Computed values

According to r2SCAN, O₈P₂SrZr (P3̄m1) has a calculated smallest direct band-gap energy Eg,dir of 4.40 eV.
At the r2SCAN level, OZn₂Zr₃ (P4₁32) shows a Vzz at the Zr nucleus of 4.75 ×10²¹ V/m², an asymmetry parameter of the electric field gradient at Zr of 0.88, a size of the Zr NMR quadrupolar coupling CQ of 20.2 MHz, a max. NQR freq. (Zr) of 5.45 MHz, a Vzz at the Zn nucleus of -3.94 ×10²¹ V/m² and an asymmetry parameter of the electric field gradient at Zn of 0.00.
According to r2SCAN, Bi₄Nb₂₀O₁₃ (P4/mmm) has a heat of formation of -1.5 eV/atom.
According to r2SCAN+rVV10 shifted to the HSE06 gap, AgCl₈K₂Sn (P1̄) has a zero-frequency electronic refractive index of 1.82, a high-frequency dielectric constant of 3.33, a n(589 nm) of 1.88, a birefringence Δn at long wavelengths of 0.187, a 589 nm birefringence of 0.296 and an energy at which direct absorption first reaches 1 per micrometre of 1.67 eV.
At the HSE06 level, CaCdNi₂ (R3̄m) shows a wavenumber of the lowest-lying optical phonon at the Brillouin zone centre (negative if imaginary) of 83.89 cm-1.
At the r2SCAN level, the (310) MnV₈ surface (I4/mmm) (outermost layer a half layer of V₂Mn, subsurface 3 V) shows a Mn magnetic moment (topmost sites, within atomic spheres) of 3.64 μB and a V magnetic moment (topmost sites, within atomic spheres) of 1.40 μB.
At the r2SCAN level, Cu₃Sr₂Zn₂ (C2/m) shows a Sr 4d partial density of states at the Fermi level per eV per Sr atom of 0.75, a Cu 3d partial density of states at the Fermi level per eV per Cu atom of 0.080 and a Zn 3d partial density of states at the Fermi level per eV per Zn atom of 0.010.
According to PBEsol, Al₃AsBP₃ (Pmm2) has an average volume per atom of 19 Å³/atom.
At the r2SCAN level, GeLaSi (Imma) shows an average volume per atom of 23 Å³/atom.
At the r2SCAN+rVV10 level, CuC4N10H10Br2 (P-1) shows a Vzz at the Cu nucleus of -8.80 ×10²¹ V/m², an asymmetry parameter of the electric field gradient at Cu of 0.10, a size of the Cu NMR quadrupolar coupling CQ of 46.8 MHz, a max. NQR freq. (Cu) of 23.4 MHz, a Vzz at the Br nucleus of 25.9 ×10²¹ V/m² and an asymmetry parameter of the electric field gradient at Br of 0.23.
According to r2SCAN+rVV10 with HSE06 band edges, a substitutional Mn impurity at the Y site in yttrium(III) selenide (Y₂Se₃) (Fddd) (16g position, fractional coordinates 0.12, 0.12, 0.04, growth environment where the defect forms most readily) has a defect formation energy of the -1 charge state for EF at the valence band edge of 1.63 eV.
At the r2SCAN level, Au₂Mg₃P₄Zn₂ (P3̄m1) shows a mean Mg Bader volume of 6.4 Å³, a mean Au Bader volume of 25.1 Å³, a mean Zn Bader volume of 14.1 Å³ and a mean P Bader volume of 25.4 Å³.
At the r2SCAN level, BBa₃N₃ (P4/mmm) shows a CBM effective mass of 0.45 m_0.
According to PBEsol+U, beta-manganese pyrovanadate has a wavenumber of the lowest-lying optical phonon at the Brillouin zone centre (negative if imaginary) of 76.84 cm-1.
According to HSE06, C6H10N4 (P21/c) has a calculated smallest direct band-gap energy Eg,dir of 3.88 eV and a calculated fundamental gap including spin–orbit effects of 3.80 eV.
At the WC level, FePd₅V₂ (I4/mmm) shows a near-Fermi-level density of states (DOS, window half-width ≈ 0.2 eV) of 1.051 states/eV per atom, a near-EF spin polarization of -18.44 % and a maximum local spin moment of 3.205 μB.